Compound	Space group	Functional	Remark	Result
NiIn2	Fm-3m	HSE	-	unit cell volume (12 atoms) 234.7 Å³
ReSTe	F-43m	r²SCAN	-	cell volume V (48 atoms) 1043 Å³
K2AuBi	Cmcm	DFT-LDA	-	volume of the conventional unit cell 509.5 Å³; number of atoms in the cell 16
B20 FeGe	P213, No. 198	LAK	-	unit-cell volume (8 atoms) 114.0 Å³; volume per atom 14.25 Å³
Pd2CuSn	P4/mmm	r2SCAN+rVV10	-	unit cell volume 60.60 Å³; number of atoms in the cell 4
scandium indium nitride (ScInN2)	R-3m, No. 166	GGA-PBEsol	-	cell volume (hexagonal axes) 142.6 Å³; number of formula units Z 3; volume per atom 11.88 Å³
Cu3HgZn2GaSiTe8	P2, No. 3	HSE	-	unit-cell volume (Z = 1) 453.6 Å³
rock-salt SnS	-	AM05	-	unit-cell volume (8 atoms) 189.6 Å³
TiWS3Se	P3m1, No. 156	GFN1-xTB (tight binding)	doubtful: it relaxed to a cell whose proportions differ from the given one's by over 8%	unit cell volume (6 atoms) 103.6 Å³
aluminum selenide (Al2Se3)	Imm2, No. 44	AM05	-	cell volume 254.7 Å³; number of atoms in the cell 10; volume per atom 25.47 Å³
bismuth gallium sulfide (BiGa3S6)	R3, No. 146	r²SCAN	-	unit-cell volume (hexagonal axes) 757.8 Å³; number of atoms in the cell 30
B2 RuNb	Pm-3m, No. 221	PET-MAD-S 1.6 (machine-learned potential)	-	unit-cell volume 31.78 Å³; number of formula units Z 1
titanium nickel hydride (TiNiH)	P4/mmm, No. 123	r²SCAN	-	unit cell volume 28.68 Å³; number of formula units Z 1
ruthenium vanadium oxide (Ru2VO6)	Pc, No. 7	r2SCAN+U	-	cell volume (Z = 4) 368.3 Å³
In2SbTe	P4/mmm	PET-OMAD-S (machine-learned potential)	-	unit cell volume (Z = 1) 112.4 Å³
SiGe	P3m1, No. 156	GFN1-xTB (tight binding)	-	volume of the conventional unit cell 139.0 Å³; number of formula units Z 3
lithium mercury chloride (Li2HgCl4)	I-42m, No. 121	GGA-PBEsol	-	unit cell volume (14 atoms) 342.4 Å³
Mg4ZnO5	I4/m	r²SCAN	-	volume of the conventional unit cell 187.6 Å³; number of formula units Z 2
β-quartz GeO2	P6222	rigid-ion Morse (force field)	-	volume of the conventional unit cell 153.8 Å³; number of formula units Z 3
Ga2AlNP2	Imm2, No. 44	N12	-	unit cell volume (12 atoms) 195.0 Å³; volume per atom 16.25 Å³
ordered Ta0.5Nb0.5C	P-6m2, No. 187	GGA-PBE	-	unit cell volume (4 atoms) 52.81 Å³
intermetallic RhPt4	I4/m, No. 87	r²SCAN	-	conventional cell volume (10 atoms) 150.5 Å³
intermetallic NbPt2	I4/mmm, No. 139	r2SCAN+SOC	-	volume of the unit cell (6 atoms) 97.25 Å³
CdIn3GeN5	P2221, No. 17	r²SCAN	-	volume of the conventional unit cell (Z = 4) 582.4 Å³